Computed values

## β-Ga₂O₃(100) contacted by MgRh
r2SCAN results
interfacial energy γ: -2.44 J m⁻²

## InGaP₂(110) contacted by TaNi₂
r2SCAN results
interfacial energy γ: 0.77 J m⁻²

## InGaP₂(110) contacted by NbSi₂
r2SCAN results
interfacial energy γ: 1.29 J m⁻²

## AlP(001) contacted by PtZn
r2SCAN results
interfacial energy γ: 0.58 J m⁻²

## Ge(110) contacted by Nb₃In
r2SCAN results
interfacial energy γ: 0.49 J m⁻²

## Si(110) contacted by ScNi
r2SCAN results
interfacial energy γ: -0.49 J m⁻²

## InAlP₂(001) contacted by LaSi₂
r2SCAN results
interfacial energy γ: -0.137 J m⁻²

## ZnTe(001) contacted by CaSn₃
r2SCAN results
interfacial energy γ: -0.43 J m⁻²